First-principles data

- Sc5N4P (R-3m): GGA-PBE conventional cell volume (hexagonal axes, 30 atoms) 380.6 Å³
- NiPtSi4 (P4/mmm): r²SCAN conventional cell volume (Z = 1) 87.16 Å³
- In2B2P3As (Pmm2): PET-MAD-S 1.6 (machine-learned potential) conventional cell volume (8 atoms) 146.8 Å³
- Ca2MgSn5 (Pbam): r²SCAN conventional cell volume (Z = 2) 416.2 Å³, volume per atom 26.01 Å³
- CaCo2SiGe (Fmm2): SevenNet-l3i5 (machine-learned potential) conventional cell volume (20 atoms) 312.7 Å³
- monoclinic tungsten(IV) oxide (P21/c): GGA-PBEsol conventional cell volume 132.2 Å³, number of atoms in the cell 12
- Cd2SSe (P3m1): GGA-PBEsol conventional cell volume 105.9 Å³, number of formula units Z 1
- Sr2AuAl7 (P-4m2): SCAN conventional cell volume 213.7 Å³, number of atoms in the cell 10
- Zn3Cu (Pmmm): GGA-PBEsol conventional cell volume (4 atoms) 52.23 Å³
- MoRh (P4/mmm): LDA conventional cell volume (Z = 1) 27.99 Å³
- TlGeBiI6 (P312): HSE06 conventional cell volume (9 atoms) 408.9 Å³
- RbLiZnO2 (I-4m2): r²SCAN conventional cell volume (Z = 2) 139.9 Å³
- Ta5Mo2 (C2/m): EAM (force field) conventional cell volume (Z = 2) 241.9 Å³, volume per atom 17.28 Å³
- rock-salt TaC (Fm-3m): N12 conventional cell volume 85.74 Å³, number of formula units Z 4
- Ba2CdBi2 (Cmc21): LDA conventional cell volume 742.2 Å³, number of formula units Z 4
- Sc3In2N5 (Immm): PET-MAD-S 1.6 (machine-learned potential) conventional cell volume (20 atoms) 235.9 Å³, volume per atom 11.80 Å³